DFT results

Rb7O2Br3 [I4/mmm] / hybrid DFT (HSE06) / calculated Eg (direct) 1.70 eV